First-principles data

Q: What does DFT-PBE give for TiWCuNi (F-43m) (remark: another spin order may be lower)?
A: The total magnetic moment is 0.57 μB/formula unit.

Q: What does rVV10 give for MgVBr4 (P2/m) (remark: other calculations of this phase find no net moment)?
A: The total magnetic moment is 3.0 μB/formula unit.

Q: What does DFT-r2SCAN give for Ti6Ta5NbN14 (P1)?
A: The total magnetic moment is 0.00 μB/formula unit.

Q: What does r2SCAN+rVV10 give for (NH4)2(Br2)Br2 (Cmce)?
A: The total magnetic moment is 0.00 μB/formula unit.

Task: estimate the DFT-r2SCAN result for ScFe2Ga (I4/mmm).
Answer: total magnetic moment 0.00 μB/formula unit

Task: estimate the r2SCAN+rVV10 result for W2Ga5 (P4/mbm).
Answer: total magnetic moment 0.00 μB/formula unit

Q: What does DFT-HSE06 give for Gd3GaO (Pm-3m) (remark: not the ground state)?
A: The total magnetic moment is 22.49 μB/formula unit.

Q: What does DFT-HSE06 give for Sr6CdZr(BO3)6 (R-3)?
A: The total magnetic moment is 0.00 μB/formula unit.

Q: What does DFT-HSE06 give for HfMoN2 (P63/mmc)?
A: The total magnetic moment is 1.30 μB/formula unit.

Q: What does DFT-r2SCAN give for NiNb4C2S4 (P2/m)?
A: The total magnetic moment is 0.00 μB/formula unit.

Task: estimate the DFT-r2SCAN result for La8CoNi2Rh (P2/m).
Answer: total magnetic moment 0.40 μB/formula unit

Task: estimate the PBE+U result for Mn6AgCu2O12 (P-3) (remark: another spin order may be lower).
Answer: total magnetic moment 21.0 μB/formula unit